Simulation summary

We ran HSE06 on Mn3Zn2Al [Cmmm] and found that its lowest zone-center optical phonon frequency (negative if imaginary) is 126.5 cm⁻¹.
We ran DD-RSH-CAM on a Zn vacancy (V_Zn) in Cd2ZnTe2Se [Cmc2_1] and found that its transition level (0/-2) above E_v is 0.89 eV and its transition level (0/-2) below E_c is 1.31 eV.
When HfZrN [P3m1] is calculated with PET-OMat-S (machine-learned potential), the ΔH_f is -1.27 eV per atom.
We ran LAK on Sc2PbSnO6 [R3] and found that its effective mass of electrons is 0.77 m0.